Simulation summary

We ran r2SCAN+rVV10 on CoS4Tl [P-1, No. 2] and found that its DOS-weighted average of E − E_VBM over occupied S 3p states is -4.02 eV.
When AuS3SeSn2 [R-3m, No. 166] is calculated with r2SCAN+rVV10, the DOS-weighted average of E − E_VBM over occupied Se 4p states is -2.69 eV, the number of electrons in occupied 3p states per S atom is 4.6 and the DOS-weighted average of E − E_VBM over occupied S 3p states is -3.60 eV.
When CrGeS3 [P21/m] is calculated with r2SCAN+rVV10, the DOS-weighted average of E − E_VBM over occupied S 3p states is -3.63 eV.
We ran r2SCAN+rVV10 on Cl6KReTl [P-31c, No. 163] and found that its DOS-weighted average of E − E_VBM over occupied Re 5d states is -2.98 eV, its number of electrons in occupied 3p states per Cl atom is 5.4 and its DOS-weighted average of E − E_VBM over occupied Cl 3p states is -2.75 eV.
When Cs3Na2UCl9 [P-3m1] is calculated with r2SCAN+U, the DOS-weighted average of E − E_VBM over occupied Cl 3p states is -1.85 eV.
We ran r2SCAN on CuAsSe [Pbcn] and found that its DOS-weighted average of E − E_VBM over occupied Se 4p states is -4.23 eV.
When Sr2SiTe2Se2 [P21/m] is calculated with r2SCAN+rVV10, the DOS-weighted average of E − E_VBM over occupied Se 4p states is -2.77 eV.
We ran r2SCAN+U on BaCl8Na2Pu [P2/m, No. 10] and found that its DOS-weighted average of E − E_VBM over occupied Cl 3p states is -1.92 eV.
When RbPaI6 [C2/m] is calculated with r2SCAN+rVV10, the DOS-weighted average of E − E_VBM over occupied I 5p states is -1.59 eV.
When half-Heusler BiLuNi is calculated with r2SCAN, the DOS-weighted average of E − E_VBM over occupied Bi 6s states is -11.85 eV, the number of electrons in occupied 6p states per Bi atom is 3.7 and the DOS-weighted average of E − E_VBM over occupied Bi 6p states is -3.62 eV.
When Rb4PbBr6 [R-3c] is calculated with r2SCAN+rVV10, the DOS-weighted average of E − E_VBM over occupied Br 4p states is -1.39 eV.
We ran r2SCAN+rVV10 on RbYTe2 [P63/mmc] and found that its DOS-weighted average of E − E_VBM over occupied Te 5p states is -1.63 eV.
When AgBr5GaLi [C2/c, No. 15] is calculated with r2SCAN+rVV10, the DOS-weighted average of E − E_VBM over occupied Br 4p states is -1.98 eV.
We ran r2SCAN+rVV10 on CuRbS4W [P2_1/m, No. 11] and found that its DOS-weighted average of E − E_VBM over occupied S 3p states is -2.88 eV.
We ran r2SCAN on CsFeS3Sc [Cmcm, No. 63] and found that its DOS-weighted average of E − E_VBM over occupied S 3p states is -3.63 eV.